r2SCAN predicts that diffusion of interstitial Zr in tungsten(IV) selenide (P6_3/mmc) (bulk 2H, +2 charge state, unpaired electrons: 2) (remark: r2SCAN's barrier changed by -0.15 eV from the smaller supercell to the larger, so it may not be converged in the cell's size) has an energy barrier for migration within the (0 0 1) plane of 0.98 eV and an upper limit of the migration energy for three-dimensional diffusion of 3.76 eV.
r2SCAN with HSE06 band edges gives the Mg self-interstitial in anti-bixbyite trimagnesium diphosphide (remark: further charges may be stable) an ε(+2/+1) − Ev of 2.08 eV, an Ec − ε(+2/+1) of 0.16 eV, an ε(+1/0) − Ev of 2.20 eV and a donor ionization energy (+1/0) of 0.04 eV.
r2SCAN+rVV10 predicts that a-Hf13.4Ti9.9Ta8.6O68.1 (remark: a learned potential made the glass) has a material density of 7.488 g/cm^3, a modulus of elasticity in tension of 127.198 GPa, an average cation coordination of 6.080, an avg. bond length of 2.030 angstrom and an E_form of -3.393 eV atom⁻¹.
r2SCAN+rVV10 predicts that R-3c AlF3(01-12) on Fm-3m ZrO2(110) has an ideal work of separation (W_sep) of 0.55 J/m^2, a shortest nearest-neighbor distance across the interface of 2.23 angstrom and an interfacial dipole energy of -0.57 eV.
r2SCAN gives MgMnPt2 (Pmmm) (at 3 GPa) a volume per atom of 15 Å³ per atom.
r2SCAN predicts that SrPdIn2 (Cmcm) has a stiffness matrix element C44 of 24.0 GPa, a stiffness matrix element C55 of 48.8 GPa and a stiffness matrix element C66 of 24.4 GPa.
r2SCAN+U shifted to the HSE06 gap predicts that Cu3V2F12·12H2O (P-1) has a refractive index n for 589 nm light polarised at 26° to the c axis of 1.49, a n(589 nm) at 24° from the a axis of 1.50 and an index of refraction at 12° to the b-axis for a wavelength of 589 nm of 1.52.
r2SCAN+U gives Na2CeNpCl8 (P-1) a calculated electronic band gap of 1.9 eV.
r2SCAN gives V2Mn5Co2Al3 (I-4m2) a magnetization M of 0.1 μ_B/atom.
r2SCAN predicts that CuMnAsS4 (Imma) has a stiffness matrix element C44 of 48.3 GPa, a stiffness matrix element C55 of 45.3 GPa and a stiffness matrix element C66 of 22.5 GPa.
r2SCAN predicts that Mg2NiRh5B2 (P4/mbm) has a main component Vzz of the EFG tensor at Mg of -0.46 ×10²¹ V/m², an asymmetry parameter of the electric field gradient at Mg of 0.12, a Mg NQCC (absolute value) of 2.22 MHz, a highest zero-field quadrupole resonance frequency of the Mg nuclei of 0.665 MHz, a main component Vzz of the EFG tensor at Ni of 1.89 ×10²¹ V/m² and an asymmetry parameter of the electric field gradient at Ni of 0.00.
PET-OMat-S (machine-learned potential) predicts that MnAgGa2Te4 (I-42m) has a ΔEf of -0.2 eV atom⁻¹.
r2SCAN+rVV10 gives FrCuCl2 (Cmcm) a conduction-band effective mass of 0.32 m0.
r2SCAN gives ordered Cd0.5Zn0.5Se (P-4m2) (remark: signs depend on the cell's orientation) a SHG coefficient d31 of -26.6 pm/V.
r2SCAN predicts that Ba2PdAg (P2_1/m) has a volume per atom of 33 Å³ per atom.
r2SCAN+rVV10 predicts that a-Si0.419N0.581:H (26 at.% H, ρ = 2.112 g/cm³) (remark: a learned potential made the glass) has a high-frequency dielectric constant of 3.37 and a total static dielectric constant of 6.09.